Computed values

formula & symmetry & method & result \\
\hline
La2Pt4AgSi3 & P-4m2 & r2SCAN meta-GGA & modulus of rigidity 31.7 GPa; Young's modulus E 88.6 GPa; Poisson coefficient 0.40; calculated density 10.9 g/cc; bulk modulus B 144 GPa; Ranganathan–Ostoja-Starzewski anisotropy index 1.7 \\
tetragonal Au$_3$InSb$_2$ & I4/mmm, No. 139 & r2SCAN meta-GGA & modulus of rigidity 16.0 GPa; Young's modulus E 45.0 GPa; Poisson coefficient 0.41; calculated density 11.3 g/cc; bulk modulus B 77.7 GPa; Ranganathan–Ostoja-Starzewski anisotropy index 11 \\
Ni3Ir & Pnma & r2SCAN meta-GGA & modulus of rigidity 110 GPa; Young's modulus E 287 GPa; Poisson coefficient 0.30; calculated density 13.1 g/cc; bulk modulus B 244 GPa; Ranganathan–Ostoja-Starzewski anisotropy index 0.24 \\
triclinic HfZr$_3$O$_8$ & P-1, No. 2 & r2SCAN meta-GGA & modulus of rigidity 95 GPa; Young's modulus E 244 GPa \\
C12H16AgBF4N4O2 & P-4 & r2SCAN+rVV10 & modulus of rigidity 5.7 GPa; Young's modulus E 15.3 GPa; Poisson coefficient 0.33; calculated density 1.82 g/cc; bulk modulus B 15.4 GPa; Ranganathan–Ostoja-Starzewski anisotropy index 2.1 \\
orthorhombic W$_2$Ir$_3$B$_5$ & Imm2, No. 44 & r2SCAN+rVV10 & modulus of rigidity 201 GPa; Young's modulus E 502 GPa \\
tetragonal Sc$_2$Pt$_9$Sb & P4/mmm, No. 123 & r2SCAN+rVV10 & modulus of rigidity 81 GPa; Young's modulus E 217 GPa \\
tetragonal LaNi$_2$Si$_3$ & I4/mmm, No. 139 & r2SCAN meta-GGA & modulus of rigidity 68.8 GPa; Young's modulus E 174 GPa; Poisson coefficient 0.26; calculated density 5.77 g/cc; bulk modulus B 122 GPa; Ranganathan–Ostoja-Starzewski anisotropy index 0.38 \\
triclinic FeO(O$_2$)(SO$_4$) & P-1, No. 2 & r2SCAN+rVV10 & modulus of rigidity 13.8 GPa; Young's modulus E 33.4 GPa; Poisson coefficient 0.21; calculated density 2.82 g/cc; bulk modulus B 15.0 GPa; Ranganathan–Ostoja-Starzewski anisotropy index 4.8 \\
orthorhombic ThHf$_2$N$_4$ & Pnma, No. 62 & r2SCAN meta-GGA & modulus of rigidity 110 GPa; Young's modulus E 281 GPa \\
cubic LaRhSi & P2$_1$3, No. 198 & r2SCAN+rVV10 & modulus of rigidity 20 GPa; Young's modulus E 57 GPa \\
CuFe2S4 & R3m & r2SCAN meta-GGA & modulus of rigidity 53.3 GPa; Young's modulus E 137 GPa; Poisson coefficient 0.29; calculated density 4.63 g/cc; bulk modulus B 107 GPa; Ranganathan–Ostoja-Starzewski anisotropy index 0.06 \\
Hg$_2$Nb$_2$O$_7$ pyrochlore & - & r2SCAN+rVV10 & modulus of rigidity 76 GPa; Young's modulus E 199 GPa \\
orthorhombic K$_2$GeTe$_4$ & Pnma, No. 62 & r2SCAN meta-GGA & modulus of rigidity 10 GPa; Young's modulus E 24 GPa \\
ThGeO4 & I41/amd & r2SCAN+rVV10 & modulus of rigidity 56 GPa; Young's modulus E 152 GPa \\
tetragonal LaSc$_5$Al$_4$ & P4/mmm, No. 123 & r2SCAN meta-GGA & modulus of rigidity 41.3 GPa; Young's modulus E 102 GPa; Poisson coefficient 0.23; calculated density 3.65 g/cc; bulk modulus B 63.0 GPa; Ranganathan–Ostoja-Starzewski anisotropy index 2.3 \\